the study of adsorption in BEEF-vdW (on RPBE's structures) gives Ni6Rh3Sb7Te5 (0001) (space group No. 157) (slab: large) a spread of the adsorption energy of C over BEEF-vdW's ensemble of 0.26 eV, a spread of the adsorption energy of CH3 over BEEF-vdW's ensemble of 0.17 eV and a spread of the adsorption energy of C less that of CH3 over BEEF-vdW's ensemble of 0.30 eV.